First-principles data

Crystal	Space group	System	Theory	Remark	Result
O6SrW2	P-31m	in the CaW2O6 lattice	WC	-	N(E) within ~0.2 eV of E_F 0.884 states/eV per atom
Z-phase CrNNb	-	-2% uniaxial strain parallel to [001]	DFT-PBEsol	-	N(E) within ~0.2 eV of E_F 0.392 states/eV per atom; energy difference ΔE with respect to the unstrained lattice 7.297 meV per atom; uniaxial tensile stress (negative in compression) -10.64 GPa
PtRh3	P4/mmm	-	DFT-HSE06	-	N(E) within ~0.2 eV of E_F 0.904 states/eV per atom; Fermi-surface average of v_F 5.570 10⁵ m/s
MgZr4N5	Immm	+3% biaxial strain in the (001) plane, other dimensions held	vdW-DF-C09	-	N(E) within ~0.2 eV of E_F 0.266 states/eV per atom
Cu2Sb2Th	P-3m1	-	DFT-r2SCAN	-	N(E) within ~0.2 eV of E_F 0.099 states/eV per atom; shear modulus (VRH average) 22.10 GPa; E_Hill 60.75 GPa; elastic stiffness c11 159.3 GPa; elastic stiffness c12 56.51 GPa; elastic stiffness c13 43.37 GPa
C2N2Nb3W	Pmm2	-	DFT-r2SCAN	-	N(E) within ~0.2 eV of E_F 0.424 states/eV per atom
Mo5NbTi	Fmm2	-	v2-sregTM	-	N(E) within ~0.2 eV of E_F 0.837 states/eV per atom
Au5Pd4	I4/mmm	-	DFT-r2SCAN	-	N(E) within ~0.2 eV of E_F 0.468 states/eV per atom
L12 AgPt3	-	+1% uniaxial strain parallel to [110]	DFT-r2SCAN	doubtful	N(E) within ~0.2 eV of E_F 0.884 states/eV per atom
CoCuLuP2	I-4m2	-	DFT-r2SCAN	-	N(E) within ~0.2 eV of E_F 0.291 states/eV per atom
SSe2Zn3	Immm	-	BEEF-vdW	-	N(E) within ~0.2 eV of E_F 0.263 states/eV per atom
HfNi2Si2	I4/mmm	P = 20 GPa	DFT-HSE06	-	N(E) within ~0.2 eV of E_F 0.331 states/eV per atom
CsTaCl3	P63/mmc	-	PBEsol+SOC	doubtful: a missing or small moment may come from starting with too little spin, or none	N(E) within ~0.2 eV of E_F 0.281 states/eV per atom
BiLa3Se2	P-3m1	-	LAK	-	N(E) within ~0.2 eV of E_F 0.469 states/eV per atom
Co2PtTiSi2	P-4m2	on the lattice of Co2PtNiSi2	DFT-PBEsol	-	N(E) within ~0.2 eV of E_F 0.934 states/eV per atom
Ba3Sr(001) surface	Cmcm	10.3 Å thin film	r2SCAN+SOC	-	N(E) within ~0.2 eV of E_F 1.274 states/eV per atom